| Crystal | Space group | System | Theory | Remark | Result |
|---|---|---|---|---|---|
| orthorhombic MgMn4P2 | #65 | - | r2SCAN | - | plasma frequency 2.12 eV; Fermi velocity vF (rms) 3.05 ×10⁵ m/s; ρ0λ product 35.3 ×10⁻¹⁶ Ω m²; ωp,min 0.68 eV; highest plasma frequency ωp in any direction 2.78 eV; product of resistivity and electron mean free path along the most favourable axis 22.0 ×10⁻¹⁶ Ω m² |
| orthorhombic CuRh3Al4 | #47 | - | PBEsol | - | E_f -0.86 eV per atom |
| hexagonal Ti36SnSi17N18 | #187 | - | PBEsol | - | volumetric mass density 4.89 g cm⁻³; signed distance to the hull of all other phases (positive above) 24 meV/atom; DOS at the Fermi level 0.37 per eV per atom |
| manganese aluminum oxide spinel | #227 | - | HSE06 | - | cell volume per atom 9.8 Å^3/atom |
| CuTa2Te4 | Pm | - | r2SCAN+rVV10 | with most of the surface rearranged | particle elongation (Gibbs–Wulff construction) 1.03; ECS flatness 1.281; area fraction of the dominant facet family in the Wulff shape 38 %; weighted surface energy of the Wulff shape 0.53 J/m²; 5 nm particle formation energy -0.231 eV per atom; Wulff crystal sphericity 0.87 |
| orthorhombic ScRhPtPd | #47 | - | optB88-vdW | - | E_f -0.87 eV per atom |
| rhombohedral Mg9Sn5 | #148 | - | r2SCAN | - | D(EF) with spin-orbit interaction 0.007 per eV per atom |
| tetragonal Cs3U2SCl10 | #139 | - | r2SCAN+U | - | magnetic moment at the U site 1.54 μB; magnetic moment at the S site -0.12 μB |
| tetragonal ordered Sr0.5Ca0.5La7 | #123 | - | r2SCAN | - | EFG tensor eigenvalue Vzz for Sr -0.34 ×10²¹ V/m²; Sr-site field-gradient asymmetry parameter 0.00; unsigned quadrupole coupling constant (QCC) of Sr 2.49 MHz; Sr NQR frequency ν_NQR (highest line) 0.414 MHz; EFG tensor eigenvalue Vzz for Ca -0.02 ×10²¹ V/m² |
| film of W3Be on a-SiO2 | - | - | r2SCAN | a learned potential made the glass | effective work function 4.065 eV; workfunction of the detached gate metal 4.318 eV |
| orthorhombic IrSbTe | #31 | - | LAK | doubtful: the gap is so narrow that the bands may be crossed or inverted | calculated energy gap 0.07 eV |
| monoclinic Pd8CuBi2 | #12 | - | r2SCAN | - | cell volume per atom 16.3 Å^3/atom |
| monoclinic LaV(PO4)2 | #5 | - | r2SCAN+U | - | calculated nonpolar reference bandgap 1.71 eV |
| Ba2MnSnSe5 | Cmc21 | - | r2SCAN+rVV10 | - | Ba 5d PDOS at EF (states/eV/Ba atom) 0.042; Mn 3d PDOS at EF (states/eV/Mn atom) 0.21; Sn 5s PDOS at EF (states/eV/Sn atom) 0.084; Sn 5p PDOS at EF (states/eV/Sn atom) 0.044; Se 4p PDOS at EF (states/eV/Se atom) 0.16 |
| orthorhombic Na2GaCrF8 | #65 | - | r2SCAN+U | - | energy above hull (E_hull) 34 meV/atom; volumetric mass density 3.55 g cm⁻³ |
| orthorhombic Li3Ge2Cl7 | #36 | - | r2SCAN | - | electron effective mass m* 1.50 mₑ |
| trigonal YPd2AgGa2 | #164 | - | r2SCAN | - | ρλ along the c-axis 13.50 10⁻¹⁶ Ω m² |
| FeCo4Ni | P3m1 | (11-20) surface, 4.9 Å film | r2SCAN | doubtful: the cells may differ in a second way, such as a distortion that only some of them made, so their differences needn't come from the stated change | average nearest-neighbor distance 2.369 Å; slab thickness between the outermost nuclei 3.895 Å |
| orthorhombic Ba4In6O13 | #45 | p-type transport | r2SCAN + spin-orbit coupling | The undoped crystal's own electrons and holes change the coefficient by 10 μV/K or more up to 10¹⁸ per cm³ at 900 K, and the second set's often at heavier doping and lower temperature too. Those values hang on the gap, and on giving electrons and holes the same relaxation time. r2SCAN usually makes a gap too narrow. HSE06 gives these bands a gap of 1.65 eV | Seebeck coefficient α for a doping density of 1e+18/cm³ at 600 K 561 μV K⁻¹; Seebeck coefficient α for a doping density of 1e+19/cm³ at 600 K 363 μV K⁻¹; Seebeck coefficient α for a doping density of 1e+20/cm³ at 600 K 166 μV K⁻¹; Seebeck coefficient α for a doping density of 1e+21/cm³ at 600 K 26 μV K⁻¹ |
| monoclinic V2MoO8 | #12 | - | HSE06 | - | calculated smallest direct gap 1.81 eV; calculated Eg^SOC 0.83 eV |
| Sr3Al2As4 | Pnnm | - | r2SCAN+rVV10 | - | effective electron mass in the c direction 0.13 mₑ; a-axis electron effective mass 1.6 mₑ; electron effective mass me* along the b direction 1.7 mₑ |
| monoclinic K5AuCl4 | #12 | (010) slab, 8.9 Å thin film | HSE06 | - | calculated minimum direct band gap 3.813 eV |
| Mg2CdZnSe4 | I-42m | Zn vacancy | DD-RSH-CAM | further charges may be stable | (3+/2+) CTL above the VBM 0.21 eV; (3+/2+) CTL below the CBM 3.24 eV; (2+/0) CTL above the VBM 1.07 eV; (2+/0) CTL below the CBM 2.38 eV; (0/-) CTL above the VBM 1.58 eV; (0/-) CTL below the CBM 1.87 eV |
| CoWB metallic glass (atomic ratio Co:W:B = 70:14:16) | - | - | r2SCAN | a learned potential made the glass | specific mass 10.7 g cm⁻³ |